Computed values

Formula, Symmetry, System, Theory, Remark, Formation energy from the elements [eV/atom]
Bi2CdS4, "C2/m, monoclinic", -, PBE+D3, -, -0.5
ordered RbSe1.25S0.75, "C2/m, monoclinic", -, r2SCAN+rVV10, -, -0.7
Cu3Ga3SiSe8, "P-4, tetragonal", -, DFT-PBEsol, -, -0.4
monoclinic barium bismuthate, "C2/m, monoclinic", -, DFT (r2SCAN), -, -2.0
perovskite rubidium manganese fluoride, -, -, r2SCAN+U, -, -3.0
ZnB12O14(OH)10, P21/c, -, r2SCAN+D3, -, -2.1
CuAuS2F2, "P2/m, monoclinic", periodic 1/1 multilayer, rVV10, -, -0.7
ordered CeIr2Ge0.5Si1.5, "P-4m2, tetragonal", -, DFT (r2SCAN), -, -1.1
ZrSi2N4, "P31, trigonal", -, DFT (r2SCAN), -, -1.4
LaRh6In5, "Cmmm, orthorhombic", -, DFT (r2SCAN), -, -0.6
MgCu2SnTe3Se, "Cm, monoclinic", -, DFT (LDA), doubtful: it includes the strain energy of another functional's geometry, -0.3
ordered Cs2NaP0.5As0.5, "P-6m2, hexagonal", -, hybrid DFT (HSE06), doubtful: it relaxed to a cell whose proportions differ from the given one's by over 8%, -0.3